Calculated properties

Q: What does r2SCAN give for rhombohedral NaHg2IO6 (R-3)?
A: The energy above the hull (EAH) is 0.0 meV/atom, the E_coh is 2.68 eV per atom, the mass density is 8.23 g/cc and the E_form (SOC) is -0.639 eV per atom.